{"formula": "HgWO4", "sg": "C2/c", "xc": "r2SCAN", "mean Bader effective charge Q_B of Hg [e]": 1.20, "mean Bader effective charge Q_B of W [e]": 3.04, "mean Bader effective charge Q_B of O [e]": -1.06}
{"formula": "RbMgNpTe3", "sg": "Cmcm", "xc": "r2SCAN+rVV10", "mean Bader effective charge Q_B of Rb [e]": 0.81, "mean Bader effective charge Q_B of Mg [e]": 1.59, "mean Bader effective charge Q_B of Np [e]": 1.67, "mean Bader effective charge Q_B of Te [e]": -1.36}
{"formula": "Fr2NaMo3F12", "sg": "R-3m", "xc": "r2SCAN+U", "mean Bader effective charge Q_B of Fr [e]": 0.96, "mean Bader effective charge Q_B of Na [e]": 0.91, "mean Bader effective charge Q_B of Mo [e]": 2.18, "mean Bader effective charge Q_B of F [e]": -0.78}
{"formula": "CoIrPt2", "sg": "R3m", "xc": "r2SCAN", "mean Bader effective charge Q_B of Co [e]": 0.51, "mean Bader effective charge Q_B of Ir [e]": -0.19, "mean Bader effective charge Q_B of Pt [e]": -0.16}
{"formula": "SrPtO3", "sg": "Pnma", "xc": "r2SCAN", "mean Bader effective charge Q_B of Sr [e]": 1.63, "mean Bader effective charge Q_B of Pt [e]": 1.56, "mean Bader effective charge Q_B of O [e]": -1.06}
{"formula": "NaBi(CO3)2", "sg": "Pmc21", "xc": "r2SCAN", "mean Bader effective charge Q_B of Na [e]": 0.90, "mean Bader effective charge Q_B of Bi [e]": 2.12, "mean Bader effective charge Q_B of C [e]": 2.35, "mean Bader effective charge Q_B of O [e]": -1.29}
{"formula": "Heusler Fe2TiSn", "sg": "Fm-3m", "xc": "r2SCAN", "mean Bader effective charge Q_B of Fe [e]": -0.46, "mean Bader effective charge Q_B of Ti [e]": 1.21, "mean Bader effective charge Q_B of Sn [e]": -0.29}
{"formula": "Mn3PdO8", "sg": "R-3m", "xc": "r2SCAN+U+rVV10", "mean Bader effective charge Q_B of Mn [e]": 1.99, "mean Bader effective charge Q_B of Pd [e]": 1.50, "mean Bader effective charge Q_B of O [e]": -0.93}
{"formula": "NaFeCr2O8", "sg": "C2/m", "xc": "r2SCAN+U", "mean Bader effective charge Q_B of Na [e]": 0.91, "mean Bader effective charge Q_B of Fe [e]": 2.03, "mean Bader effective charge Q_B of Cr [e]": 2.22, "mean Bader effective charge Q_B of O [e]": -0.92}
{"formula": "PbFe2(SeO3)4", "sg": "P1", "xc": "r2SCAN+U", "mean Bader effective charge Q_B of Pb [e]": 1.54, "mean Bader effective charge Q_B of Fe [e]": 2.00, "mean Bader effective charge Q_B of Se [e]": 2.08, "mean Bader effective charge Q_B of O [e]": -1.15}
{"formula": "Zr4TiTe8", "sg": "C2/m", "xc": "r2SCAN+rVV10", "mean Bader effective charge Q_B of Zr [e]": 1.66, "mean Bader effective charge Q_B of Ti [e]": 1.30, "mean Bader effective charge Q_B of Te [e]": -0.99}
{"formula": "O3-type NaVS2", "xc": "r2SCAN", "mean Bader effective charge Q_B of Na [e]": 0.86, "mean Bader effective charge Q_B of V [e]": 1.56, "mean Bader effective charge Q_B of S [e]": -1.21}
{"formula": "C4H12Br4PtS2", "sg": "P21/c", "xc": "r2SCAN+rVV10", "mean Bader effective charge Q_B of Pt [e]": 0.61, "mean Bader effective charge Q_B of C [e]": -0.16, "mean Bader effective charge Q_B of H [e]": 0.09, "mean Bader effective charge Q_B of S [e]": 0.19, "mean Bader effective charge Q_B of Br [e]": -0.35}
{"formula": "La2BiCuS5", "sg": "Pnma", "xc": "r2SCAN", "mean Bader effective charge Q_B of La [e]": 1.92, "mean Bader effective charge Q_B of Bi [e]": 1.37, "mean Bader effective charge Q_B of Cu [e]": 0.48, "mean Bader effective charge Q_B of S [e]": -1.14}
{"formula": "Zn4MnSe4S", "sg": "Imm2", "xc": "r2SCAN", "mean Bader effective charge Q_B of Zn [e]": 0.85, "mean Bader effective charge Q_B of Mn [e]": 1.18, "mean Bader effective charge Q_B of Se [e]": -0.87, "mean Bader effective charge Q_B of S [e]": -1.10}
{"formula": "BaIn2As2", "sg": "R-3m", "xc": "r2SCAN+rVV10", "mean Bader effective charge Q_B of Ba [e]": 1.30, "mean Bader effective charge Q_B of In [e]": 0.56, "mean Bader effective charge Q_B of As [e]": -1.21}